Computed values

hexagonal Rh₆ZrSi₄ [P6̄m2, hexagonal] was studied in DFT-r2SCAN, where its volume of the conventional unit cell equals 154.7 Å³, its number of atoms in the cell equals 11 and its volume per atom equals 14.06 Å³.
Within DFT (LDA), cinnabar mercury(II) telluride [P3₁21, trigonal] is found to have a unit cell volume (Z = 3) of 171.5 Å³.
orthorhombic Al₃Ga₂Sc₃N₈ [Cmm2, orthorhombic] was studied in DFT-PBEsol, where its cell volume V equals 385.6 Å³, its number of formula units Z equals 2 and its volume per atom equals 12.05 Å³.
trigonal SnIn₂MgO₆ [P3̄m1, trigonal] was studied in r2SCAN+D3(BJ), where its unit cell volume (10 atoms) equals 127.0 Å³.
Within DFT-PBEsol, cubic ZnCuBe₄ [F4̄3m, cubic] is found to have a volume of the unit cell of 219.2 Å³ and a number of formula units Z of 4.
Within DFT-HSE06, monoclinic Sc₄PTe₄ [C2/m, monoclinic] is found to have a conventional cell volume (18 atoms) of 462.3 Å³.
LaBiTe [P4/nmm] was studied in PET-OMat-S (machine-learned potential), where its unit cell volume (6 atoms) equals 198.5 Å³.
Within PET-OMAD-S (machine-learned potential), orthorhombic Mo₃WN₂ [Pmm2, orthorhombic] is found to have a unit-cell volume of 142.4 Å³, a number of formula units Z of 2 and a volume per atom of 11.87 Å³.